Ag2In2SiS6 in Cc, #9 | r2SCAN | C46 -3.5 GPa
Zr4TaFe5 in P4/mmm, #123 | r2SCAN | main component Vzz of the EFG tensor at Ta -5.13 ×10²¹ V/m² | Ta-site field-gradient asymmetry parameter 0.77 | modulus of the tantalum nuclear quadrupole coupling e²Qq/h 393 MHz | highest-frequency Ta NQR line 79.0 MHz
CaMg15 in P-6m2 | r2SCAN (remark: metallic, and in good metals electrons carry most of the heat) | B/G 1.98 | longitudinal wave velocity 5.91 km s⁻¹ | shear wave velocity 3.25 km s⁻¹ | vm 3.62 km s⁻¹ | Debye characteristic temperature 376 K | amorphous limit of the lattice thermal conductivity 0.84 W/m·K
C26H20N2 in C2, #5 | r2SCAN+rVV10 | me*[010] 2.6 m_e | me* (6° from [001]) 10 m_e | mn* at 6° to the bc-plane normal 36 m_e
C3H3BrN2S3 in P21/m, #11, biaxial ε∥ = -1.5%, (001) plane | HSEsol | theoretical direct band gap 2.282 eV
Cu4Rh2Al9 in R3, #146 | r2SCAN | mean atomic volume 14.9 Å3/atom
Ba3Sc2O6 in I4/mmm, electrons | HSE06 + SOC | peak τ-scaled power factor σS²/τ at 300 K 5.6 ×10¹⁰ W/(m K² s) | peak τ-scaled power factor σS²/τ at 600 K 11 ×10¹⁰ W/(m K² s) | peak τ-scaled power factor σS²/τ at 900 K 16 ×10¹⁰ W/(m K² s)
Mn2ZnN in Cmcm, #63 | r2SCAN | dNN(Mn–N) 1.97 Å | dNN(Mn–Zn) 2.70 Å